Task: estimate the r2SCAN+rVV10 result for the Ca₄P₂Te (110) surface (I4̄2d, tetragonal) (half a layer of Te termination above Ca, from the bulk band edges).
Answer: surface ionisation energy 4.2 eV

Q: What does r2SCAN+rVV10 give for the silicon ditelluride (100) surface (Ibam, orthorhombic) (Te termination above Si, from the bulk band edges)?
A: The surface ionisation energy is 5.2 eV.

Task: estimate the HISS result for a sheet of Hf3TiS3Se5 (Pm) (2 layers).
Answer: surface ionisation energy 6.5 eV

Task: estimate the DFT (PBEsol) result for a (110)-oriented film of zirconium titanate (~7 Å thick ({100} of the parent tetragonal lattice), outermost O replaced by S).
Answer: ionisation energy 6.8 eV

Task: estimate the DFT (r2SCAN) result for the calcium monophosphide (101̄0) surface (P6̄2m, hexagonal) (Ca termination above 2 P, Ca and Ca₂P₂, from the bulk band edges).
Answer: surface ionisation energy 3.2 eV

Task: estimate the hybrid DFT (HSE06) result for the In₂ZrF₆ (001) surface (C2/m, monoclinic) (In termination above 2 F, from the bulk band edges).
Answer: surface ionisation energy 5.5 eV

Q: What does DFT (r2SCAN) give for the Cs₂BrCl₅ (010) surface (P2₁/m, monoclinic)?
A: The surface ionisation energy is 6.5 eV.

Q: What does r2SCAN+rVV10 give for the CaYCuTe₃ (101̄) surface (P2₁/m, monoclinic) (Ca termination above Te, from the bulk band edges)?
A: The surface ionisation energy is 3.9 eV.

Q: What does r2SCAN+U+rVV10 give for the C₄H₁₂N₂O₁₀P₂V₂ (001) surface (P2₁/c, monoclinic) (half a layer of H termination above 2 H and VO, from the bulk band edges)?
A: The surface ionisation energy is 5.0 eV.

Task: estimate the DFT (r2SCAN) result for the Pr(SO₄)Cl (100) surface (P2₁/c, monoclinic) (half a layer of O termination above SO, from the bulk band edges) (remark: 4f levels left out).
Answer: surface ionisation energy 8.8 eV

Task: estimate the hybrid DFT (HSE06) result for the β-beryllium oxide (001) surface (BeO termination above BeO, from the bulk band edges).
Answer: surface ionisation energy 8.3 eV

Task: estimate the hybrid DFT (HSE06) result for the Ge₂Se₃S (401̄) surface (Cm, monoclinic) (Se termination above Se, from the bulk band edges).
Answer: surface ionisation energy 6.4 eV

Task: estimate the DFT (r2SCAN) result for the Ca₂PbSi₃O₉ (001) surface (P1̄, triclinic).
Answer: surface ionisation energy 6.7 eV

Q: What does hybrid DFT (HSE06) give for the C₁₄H₁₀AgN₅O₃S₂ (001) surface (P2/c, monoclinic) (H termination above N, from the bulk band edges)?
A: The surface ionisation energy is 6.2 eV.

Q: What does r2SCAN+SOC give for a sheet of PtPdSe4 (C2/m) (1 layer)?
A: The surface ionisation energy is 5.6 eV.

Q: What does hybrid DFT (HSE06) give for the (110) surface of BeSnAsP (I212121) (ending in As over BeSn, from the bulk band edges)?
A: The surface ionisation energy is 5.3 eV.